DFT results

Crystal & Symmetry & Theory & Result \\
\hline
cubic KCdF3 & Pm-3m & PBE & unit cell volume 89.34 Å³; number of atoms in the cell 5; volume per atom 17.87 Å³ \\
molybdenum & - & PBE & unit cell volume (2 atoms) 31.53 Å³; volume per atom 15.76 Å³ \\
Th$_2$SCl$_2$ & R-3m & r²SCAN+rVV10 & unit cell volume (hexagonal axes) 392.2 Å³; number of atoms in the cell 15 \\
ordered Hf$_{0.75}$Ti$_{0.25}$Zr$_2$N & C2/m & SevenNet-l3i5 (machine-learned potential) & unit cell volume 570.5 Å³; number of atoms in the cell 32 \\